With GGA-PBE, we obtain for B2 IrAl a cell volume V (2 atoms) of 27.55 Å³ and a volume per atom of 13.78 Å³.
With GGA-PBEsol, we obtain for tetragonal Sr2Fe2OSe2F2 [I4/mmm, No. 139] a cell volume V (18 atoms) of 298.7 Å³.
With r2SCAN+rVV10, we obtain for orthorhombic Rb2CuCrSe4 [Fddd, No. 70] a cell volume V of 1812 Å³ and a number of formula units Z of 8.
With GGA-PBE, we obtain for trigonal NaTi2O3 [P-3m1, No. 164] a cell volume V (Z = 1) of 63.20 Å³ and a volume per atom of 10.53 Å³.
Calculations on AlB3P4 [P-43m] with GGA-PBE yield a cell volume V of 111.5 Å³ and a number of atoms in the cell of 8.
With GGA-PBEsol, we obtain for Ca4RhSn3 [Pmm2] (remark: doubtful: it relaxed to a cell whose proportions differ from the given one's by over 8%) a cell volume V of 222.4 Å³ and a number of atoms in the cell of 8.
With GGA-PBEsol, we obtain for tetragonal ZrSi2C3 [I-4m2, No. 119] a cell volume V of 146.0 Å³ and a number of atoms in the cell of 12.
Calculations on triclinic Mg8Cd15SnS24 [P1, No. 1] with r2SCANh yield a cell volume V of 1182 Å³ and a number of atoms in the cell of 48.